First-principles data

At the r2SCAN meta-GGA level, NiRh2 (Immm) shows a permittivity at 633 nm (ε1) of -28 and a permittivity at 633 nm (ε2) of 32. At the r2SCAN+rVV10 level, La2In3SnTe6 (C2/m) shows a plasma frequency of 1.91 eV, a rms Fermi velocity of 3.47 ×10⁵ m/s, a resistivity times mean free path of 52.7 ×10⁻¹⁶ Ω m², a lowest plasma frequency of 1.31 eV, a highest plasma frequency of 2.18 eV and a resistivity times mean free path along best axis of 43.1 ×10⁻¹⁶ Ω m². According to r2SCAN with spin–orbit coupling, ScAuGe (P63mc) (remark: The undoped crystal's own electrons and holes change the coefficient by 10 μV/K or more up to 10²⁰ per cm³ at 300 K, up to 10²⁰ at 600 K and up to 10²⁰ at 900 K, and the second set's often at heavier doping and lower temperature too. Those values, of which some even have their sign reversed, hang on the overlap, and on giving electrons and holes the same relaxation time. r2SCAN can close a real gap. HSE06 gives these bands no gap) has a undoped carriers of each sign (300 K) of 2e+20 per cm³, a undoped carriers of each sign (600 K) of 2.8e+20 per cm³ and a undoped carriers of each sign (900 K) of 3.9e+20 per cm³. According to r2SCAN meta-GGA, Ti3SiO (Cmcm) has a bulk modulus of 182 GPa. According to r2SCAN+rVV10 shifted to the HSE06 gap, Ba3Ge2As4 (C2/c) has a refractive index at 589 nm (at 8° from c) of 3.64, a refractive index at 589 nm (along b) of 3.67 and a refractive index at 589 nm (nearly perpendicular to the bc plane) of 4.22. According to r2SCAN meta-GGA, ordered In2.5Ga0.5F4 (I-4) has a nearest neighbours (Ga–F) of 1.78 Å and a nearest neighbours (In–F) of 2.35 Å. At the r2SCAN meta-GGA level, SrCa2Ag2 (P4/mbm) shows a formation energy of -0.2 eV/atom. At the HSE06 with spin–orbit coupling level, In6S7 (P21/m) shows a undoped carriers of each sign (600 K) of 1.1e+16 per cm³ and a undoped carriers of each sign (900 K) of 3.4e+17 per cm³. At the r2SCAN meta-GGA level, WFeCo6 (P4/mmm) (remark: not the ground state) shows a net magnetic moment of 0.6 μB/atom. At the r2SCAN meta-GGA level, La6Mg2N (Fm-3m) shows an interband ε2 (0.5 eV) of 72, an interband ε2 (0.75 eV) of 48, an interband ε2 (1 eV) of 33, an interband ε2 (1.25 eV) of 24, an interband ε2 (1.5 eV) of 24 and an interband ε2 (2 eV) of 14. According to r2SCAN and r2SCAN+rVV10, InS (R3m) has a largest Pockels coefficient of 2.68 pm/V, a largest n3r of 43.9 pm/V and a largest n3r over the permittivity along the field of 4.47 pm/V. According to r2SCAN meta-GGA, La2IrI2 (R-3m) has a volume of 36 Å³/atom. According to r2SCAN meta-GGA, Ag9GaS6 (P1) has a field gradient Vzz (Ga) of 2.07 ×10²¹ V/m², a field gradient's asymmetry (Ga) of 0.56, a quadrupole coupling size (Ga) of 8.54 MHz and a highest NQR line (Ga) of 4.49 MHz. According to r2SCAN with spin–orbit coupling, Ba2LaAg5S6 (C2/m) has a undoped Seebeck coefficient (900 K) of -555 μV/K. At the r2SCAN meta-GGA level, LaPt2Al9 (I41/amd) shows an electrons per atom (filled shells, La 5d) of 2.3, a band centre from the Fermi level (filled shells, La 5d) of -2.77 eV, an electrons per atom (filled shells, La 4f) of 0.2, a band centre from the Fermi level (filled shells, La 4f) of -1.37 eV, an electrons per atom (filled shells, Pt 5d) of 9.0 and a band centre from the Fermi level (filled shells, Pt 5d) of -4.99 eV. At the HSE06 hybrid DFT level, LaYO3 (R-3) shows a volume of 16 Å³/atom. According to HSE06 with spin–orbit coupling, holes in Ca4SeS3 (P4/mmm) has a Seebeck coefficient at 900 K (doping 1e+18 per cm³) of 645 μV/K, a Seebeck coefficient at 900 K (doping 1e+19 per cm³) of 448 μV/K, a Seebeck coefficient at 900 K (doping 1e+20 per cm³) of 257 μV/K and a Seebeck coefficient at 900 K (doping 1e+21 per cm³) of 108 μV/K. At the r2SCAN meta-GGA level, NiAuSi2 (P-3m1) shows a plasma frequency of 6.20 eV, a rms Fermi velocity of 7.81 ×10⁵ m/s, a resistivity times mean free path of 10.9 ×10⁻¹⁶ Ω m², a lowest plasma frequency of 4.25 eV, a highest plasma frequency of 6.98 eV and a resistivity times mean free path along best axis of 9.19 ×10⁻¹⁶ Ω m². According to r2SCAN+rVV10, Tl5Nb2S4Cl9 (Immm) has a volume of 26 Å³/atom. At the HSE06 hybrid DFT level, BaAu2SiSe2Te2 (C2) shows a computed band gap of 1.6 eV. According to r2SCAN meta-GGA, Fe4ZnGaC2 (P-6m2) (remark: metallic, and in good metals electrons carry most of the heat) has a bulk over shear modulus of 1.79, a longitudinal sound speed of 6.57 km/s, a transverse sound speed of 3.72 km/s, a mean sound speed of 4.13 km/s, a Debye temperature of 562 K and a minimum lattice thermal conductivity of 1.6 W/(m K). At the r2SCAN+rVV10 level, LiMgBeInTe4 (I-4) shows a density of 4.63 g/cm³, an energy above competing phases of 20 meV/atom and a cohesive energy of 3.22 eV/atom. According to r2SCAN+rVV10 with HSE06 band edges, Cm AlGa3N4(010) [wurtzite (11-20)] on P-31m CaSb2O6(10-12) has a valence offset (film less substrate) of 2.97 eV and a conduction offset (film less substrate) of 1.90 eV. At the r2SCAN+rVV10 level, an InTaO4(010)/Sc2O3(100) junction shows a work of separation of 1.53 J/m², a shortest distance across of 2.11 Å and an interface dipole of -0.05 eV.